Computed values

The (11-20) surface of Ti2Re (space group P-3m1) was studied in DFT-r2SCAN, where its surface energy equals 2.5 J/m².

CSe2 (space group Pa-3) (at 0.5 GPa) was studied in G0W0+BSE, where its binding energy of the lowest direct exciton equals 1.514 eV, its energy of the lowest bright exciton equals 2.875 eV and its refractive index at 589 nm with excitons equals 2.162.

Within DFT-r2SCAN, Ta3Sb(PO4)6 (space group R3, No. 146) (at 300 K) is found to have a median speed (heat carriers) of 2.5 km/s.

PbInAlCl6 (space group P312, No. 149) was studied in r2SCAN with spin–orbit coupling, where its valence spin splitting equals 3 meV and its conduction spin splitting equals 290 meV.